{"formula": "CsCd2BO3BrCl", "sg": "R3", "xc": "HSE06 hybrid DFT", "density [g/cm³]": 3.483, "mean distance to the nearest neighbour [Å]": 2.043, "lattice constant a [Å]": 5.285, "lattice constant c [Å]": 31.45, "mean distance from the Cs site to its 6 nearest neighbours [Å]": 3.555}